First-principles data

Sr3Cr(BO3)3 in R-3 / r2SCAN+U / modulus of elasticity in shear 54.2 GPa / modulus of elasticity 138 GPa / Poisson ratio 0.27 / crystal density 4.38 g/cm^3 / modulus of hydrostatic compression 99.6 GPa / A^U 0.39